With HISS, we obtain for TlTeS (space group Cmcm, orthorhombic) (at p = 4.5 GPa) (remark: doubtful: it relaxed to a cell whose proportions differ from the given one's by over 8%; without LO-TO splitting) a highest optical phonon frequency at Γ of 268 1/cm.
With r2SCAN+rVV10 with HSE06 band edges, we obtain for an Y vacancy defect (Vac_Y) in YMgAlSe₄ (space group Imma, orthorhombic) an unpaired electron number in the q = -1 state of 0.00 and an unpaired electron number in the q = -2 state of 1.
Calculations on MnS (space group R3̄m, rhombohedral) with r2SCAN+rVV10 yield a bulk modulus B0 of 33 GPa. Experiment gives MnS (Fm-3m) a bulk modulus of 72 GPa.
With MACE-MPA-0 (machine-learned potential), we obtain for RbAuS (space group Cmcm, orthorhombic) (remark: doubtful: it relaxed to a cell whose proportions differ from the given one's by over 8%) a minimum optical phonon frequency ω_min at the Γ point (imaginary modes negative) of 25.81 1/cm.
With r2SCAN+rVV10 with HSE06 band edges, we obtain for a GeS(001) [Pnma]/Mg₃P₂O₈(011) [P2₁/c] junction a hole barrier from GeS into Mg₃P₂O₈ of 3.88 eV and an electron barrier from Mg₃P₂O₈ into GeS of -1.68 eV.
Calculations on ScZrTaO₆ (space group P4₂nm, tetragonal) (+1.2% (001) biaxial strain) with DFT-HSE06 yield a minimum optical phonon frequency ω_min at the Γ point (imaginary modes negative) of 63.63 1/cm.
With r2SCAN+rVV10, we obtain for RbAuSe₂ (space group Cmcm, orthorhombic) a hull distance of 77 meV per atom, an atomisation energy per atom of 3.13 eV/atom, a ρ_calc of 4.92 g/cc and a ΔEf with SOC of -0.621 eV/atom.
Calculations on a native Al interstitial (Alᵢ) in MgAl₂Se₄ (space group R3̄m, rhombohedral) with r2SCAN+rVV10 with HSE06 band edges (remark: further charges may be stable) yield an emission FWHM at 300 K for electron capture in charge state +2 of 0.47 eV.